formula, symmetry, functional, remark, result
MgHg2S3, Cmc21, r2SCAN and r2SCAN+rVV10, signs depend on the cell's orientation, electronic term of the EO tensor element r33 -2.90 pm/V; electronic term of the EO tensor element r23 1.83 pm/V; electronic term of the EO tensor element r42 1.80 pm/V; electronic term of the EO tensor element r51 1.46 pm/V; electronic term of the EO tensor element r13 1.49 pm/V
ZnBaTe₂O₇, Ama2, DFT-r2SCAN, signs depend on the cell's orientation, electronic term of the EO tensor element r23 0.39 pm/V; electronic term of the EO tensor element r13 0.45 pm/V; electronic term of the EO tensor element r51 0.42 pm/V; electronic term of the EO tensor element r42 0.31 pm/V; electronic term of the EO tensor element r33 -1.44 pm/V
ScYO₃, P6₃cm, DFT-r2SCAN, signs depend on the cell's orientation, electronic term of the EO tensor element r33 -0.20 pm/V; electronic term of the EO tensor element r13 0.10 pm/V; electronic term of the EO tensor element r51 0.09 pm/V
CoSi₃P₃, P2₁, DFT-r2SCAN, signs depend on the cell's orientation, electronic term of the EO tensor element r22 -0.83 pm/V; electronic term of the EO tensor element r41 -0.34 pm/V; electronic term of the EO tensor element r63 -0.35 pm/V; electronic term of the EO tensor element r52 -0.33 pm/V; electronic term of the EO tensor element r12 0.04 pm/V; electronic term of the EO tensor element r43 0.05 pm/V
InBi₃Se₆, R3m, r2SCAN and r2SCAN+rVV10, signs depend on the cell's orientation, electronic term of the EO tensor element r33 -0.62 pm/V; electronic term of the EO tensor element r22 0.11 pm/V; electronic term of the EO tensor element r51 -0.26 pm/V; electronic term of the EO tensor element r13 -0.17 pm/V
Al₂MgTe₃Se, P1, r2SCAN and r2SCAN+rVV10, signs depend on the cell's orientation, electronic term of the EO tensor element r41 2.40 pm/V; electronic term of the EO tensor element r52 2.38 pm/V; electronic term of the EO tensor element r63 2.47 pm/V; electronic term of the EO tensor element r23 0.64 pm/V; electronic term of the EO tensor element r51 -0.63 pm/V; electronic term of the EO tensor element r13 -0.65 pm/V